Computed values

## Zr2FePdBi2 [I-42d, #122], (001) surface, terminated by FePd over Zr2Bi2
DFT (r2SCAN) results
work function: 3.57 eV

## HfAg [P4/nmm, #129], (101) surface, terminated by half a plane of Hf over Ag
DFT (r2SCAN) results
work function: 3.64 eV

## ZrRhAs [P-62m, #189], (10-10) surface, 11.5 Å thin film
hybrid DFT (HSE06) results
remark: doubtful: the cell's symmetry or starting geometry may have kept it from a lower structure
work function: 3.44 eV

## BaPtSn3 [I4mm], (112) surface, ending in Pt over BaSn2
DFT (r2SCAN) results
work function: 3.74 eV

## Heusler ScNi2Sn [Fm-3m, #225], (111) surface, terminated by Sc over Ni
DFT (r2SCAN) results
work function: 2.71 eV

## ScIrSe3 [Pna21, #33], (110) surface
r2SCAN+rVV10 results
work function: 4.94 eV

## Mg4Y3Cu2, (001) film, about 8 Å thick (on the ordered crystal's own axes), with Sc for the outermost Y
WC results
work function: 2.53 eV

## Ti2MoPd [Fm-3m], (110) surface, 6.6 Å film
r2SCAN+SOC results
work function: 4.47 eV

## Hf3Ge [P42/n, #86], (001) surface
DFT (r2SCAN) results
work function: 4.21 eV

## Sc2HfAlC [P4/mmm, #123], (001) surface, terminated by Sc2C over HfAl
DFT (r2SCAN) results
work function: 3.42 eV

## Sc4IrCu2Al [R-3m], (10-11) surface, ending in Al over Sc
DFT (r2SCAN) results
work function: 3.85 eV

## Y2Rh3Ge [R-3m, #166], (10-11) surface, terminated by half a plane of Y over Rh2Ge
DFT (r2SCAN) results
work function: 2.85 eV

## Ba3InO [Pm-3m, #221], (100) surface, terminated by half a plane of Ba2O over BaIn
r2SCAN+rVV10 results
work function: 2.08 eV

## GaTi6N3 [P21/m, #11], (100) surface
DFT (r2SCAN) results
work function: 3.98 eV

## B33 HfNi [Cmcm, #63], (001) surface, terminated by HfNi over HfNi
DFT (r2SCAN) results
work function: 4.03 eV

## CaFePN [P4/nmm, #129], (100) surface, 7.3 Å thin film
hybrid DFT (HSE06) results
remark: doubtful
work function: 3.07 eV

## SrCoGa4 [Pmma, #51], (100) surface, terminated by half a plane of Ga over Ga and SrCoGa
DFT (r2SCAN) results
work function: 4.08 eV

## ScTiCu4 [P4/mmm, #123], (001) surface, terminated by Sc over Cu
DFT (r2SCAN) results
work function: 3.64 eV

## A15 Mo3Pt, (100) surface, terminated by half a plane of Mo over Mo2Pt
DFT (r2SCAN) results
work function: 4.46 eV

## Fe3AlSi2 [P4/mmm, #123], (110) surface, 7.8 Å thin film
DFT (r2SCAN) results
work function: 4.82 eV

## Tm, (001) film, about 8 Å thick
DFT-PBEsol results
remark: doubtful
work function: 2.72 eV

## HoAu4 [I4/m], (121) surface, ending in HoAu4 over HoAu4
DFT (r2SCAN) results
work function: 4.37 eV

## YBC5 [Amm2, #38], (100) surface
DFT (r2SCAN) results
work function: 3.36 eV

## TaNb4CN4 [I4mm, #107], (110) surface, 8.8 Å thin film
hybrid DFT (HSE06) results
work function: 3.04 eV